First-principles data

NiCa₃Sr in Pmn2₁ | r²SCAN+rVV10 | number of electrons in occupied 3d states per Ni atom 9.2 | occupied Ni 3d band centre relative to EF -1.61 eV
Ag2Au6Sn in C2/m | r2SCAN | number of electrons in occupied 5p states per Sn atom 2.9 | occupied Sn 5p band centre relative to EF -4.10 eV